* C11H16Ag4I4N4 [No. 13]: r2SCAN+rVV10 monolayer electron affinity 2.14 eV, layer height h from lowest to highest nucleus 5.78 Å, bulk layer spacing d 6.39 Å, shortest interlayer contact distance d_min 2.72 Å
* YBiO3 (yttrium bismuth oxide) [No. 62]: r2SCAN n(O 2p) per atom summed over filled states 5.0, DOS-weighted average of E − E_VBM over occupied O 2p states -2.46 eV
* intermetallic HoNiAl2 (001) [No. 63], terminated by Al over HoNi: r2SCAN mean tensile surface stress (τ_11 + τ_22)/2 1.2 N/m
* TiHfNiAu [P4mm]: LAK formation energy -0.3 eV per atom